zinc-blende AlAs [F-43m] by a thermal average over PBEsol's bands (fitted to HSE06's) => electron conductivity effective mass (HSE06) 0.326 m₀
rhombohedral aluminum sulfide Al$_2$S$_3$ [R-3c] by a thermal average over PBEsol's bands (fitted to HSE06's) => electron conductivity effective mass (HSE06) 0.475 m₀